Computed values

- La$_2$Hf$_2$O$_5$S$_2$ (space group I4/mmm), T = 300 K: r²SCAN median mean free path of heat carriers 65 nm, median group velocity of heat-carrying phonons 2.6 km/s, κ-weighted median phonon relaxation time 21 ps